DFT results

r2SCAN+rVV10 run on cesium copper bromide (Cs2CuBr5) (I4mm) finished: n-type DOS effective mass = 7.0 m_e, NC (300 K) = 4.6e+20 cm⁻³, energy separation to the next conduction band = 3.92 eV, mh* = 2.1 m_e, mh* (DOS) = 3.1 m_e, hole effective density of states (Nv) at 300 K = 1.4e+20 cm⁻³